With DFT-r2SCAN, we obtain for Zr3Rh5Si2 [P4/mbm] a real permittivity ε′ at 633 nm of 8.2 and an imaginary permittivity ε″ at 633 nm of 18.

Calculations on Sc3InP [Pm-3m] with DFT-r2SCAN yield a real permittivity ε′ at 633 nm of 3.1 and an imaginary permittivity ε″ at 633 nm of 31.

Calculations on Rh5In2As [Pbam] with DFT-r2SCAN yield a real permittivity ε′ at 633 nm of -7.8 and an imaginary permittivity ε″ at 633 nm of 27.

With DFT-r2SCAN, we obtain for YTiP [P4/nmm] a real permittivity ε′ at 633 nm of 2.5 and an imaginary permittivity ε″ at 633 nm of 13.

Calculations on Zr6CoCu [I4/mmm] with DFT-r2SCAN yield a real permittivity ε′ at 633 nm of -7.2 and an imaginary permittivity ε″ at 633 nm of 23.

With DFT-r2SCAN, we obtain for La2Ni3As4 [P-4m2] a real permittivity ε′ at 633 nm of 0.18 and an imaginary permittivity ε″ at 633 nm of 14.

Calculations on Mn2FeF8 [I-42m] with r²SCAN+U yield a real permittivity ε′ at 633 nm of 1.8 and an imaginary permittivity ε″ at 633 nm of 0.66.

Calculations on Zr3Ti4As4 [Immm] with DFT-r2SCAN yield a real permittivity ε′ at 633 nm of 2.4 and an imaginary permittivity ε″ at 633 nm of 19.

Calculations on La2Pd2SnP [P-6m2] with DFT-r2SCAN yield a real permittivity ε′ at 633 nm of 4.2 and an imaginary permittivity ε″ at 633 nm of 13.

With DFT-r2SCAN, we obtain for La2Pd3AgSi4 [P-4m2] a real permittivity ε′ at 633 nm of -1.7 and an imaginary permittivity ε″ at 633 nm of 15.

With DFT-r2SCAN, we obtain for K3Hg4F12 [Im-3] a real permittivity ε′ at 633 nm of 1.8 and an imaginary permittivity ε″ at 633 nm of 0.07.

With DFT-r2SCAN, we obtain for BaPt5Ge3 [Cmcm] a real permittivity ε′ at 633 nm of 0.00 and an imaginary permittivity ε″ at 633 nm of 18.

With DFT-r2SCAN, we obtain for ScRu2Ga [P4/mmm] a real permittivity ε′ at 633 nm of 2.7 and an imaginary permittivity ε″ at 633 nm of 12.

With DFT-r2SCAN, we obtain for HfZr2Ni9 [P4/mmm] a real permittivity ε′ at 633 nm of 18 and an imaginary permittivity ε″ at 633 nm of 43.

With DFT-r2SCAN, we obtain for ScCr6Si6 [P6/mmm] a real permittivity ε′ at 633 nm of 3.7 and an imaginary permittivity ε″ at 633 nm of 18.

Calculations on Dy2BiO2 [I4/mmm] with DFT-r2SCAN yield a real permittivity ε′ at 633 nm of 0.24 and an imaginary permittivity ε″ at 633 nm of 0.46.

With DFT-r2SCAN, we obtain for La2MgIrO6 [R-3] a real permittivity ε′ at 633 nm of 5.7 and an imaginary permittivity ε″ at 633 nm of 0.01.

With DFT-r2SCAN, we obtain for Mg8Rh2Zn [C2/m] a real permittivity ε′ at 633 nm of -9.4 and an imaginary permittivity ε″ at 633 nm of 24.

With r²SCAN+rVV10, we obtain for HfNb2Te2 [I4/mmm] a real permittivity ε′ at 633 nm of 10 and an imaginary permittivity ε″ at 633 nm of 14.

Calculations on ScTiIr [P-62m] with DFT-r2SCAN yield a real permittivity ε′ at 633 nm of 6.0 and an imaginary permittivity ε″ at 633 nm of 18.

Calculations on Y4Ru3Ag [P4/mmm] with DFT-r2SCAN yield a real permittivity ε′ at 633 nm of -0.93 and an imaginary permittivity ε″ at 633 nm of 12.

Calculations on La2Zn5Al3 [P-4m2] with DFT-r2SCAN yield a real permittivity ε′ at 633 nm of -0.78 and an imaginary permittivity ε″ at 633 nm of 25.

Calculations on PuB6 [Pm-3m] with DFT-r2SCAN yield a real permittivity ε′ at 633 nm of 2.8 and an imaginary permittivity ε″ at 633 nm of 9.4.

Calculations on ScMgCu4Al2 [P4/mmm] with DFT-r2SCAN yield a real permittivity ε′ at 633 nm of -6.9 and an imaginary permittivity ε″ at 633 nm of 23.